Calculated properties

tetragonal Ti2FeRh5B2 (P4/mbm) by r2SCAN -> volume of the conventional unit cell (Z = 2) 250.8 Å³, volume per atom 12.54 Å³
PtAgCu6 (P4/mmm) by PBEsol -> volume of the unit cell 100.1 Å³, number of formula units Z 1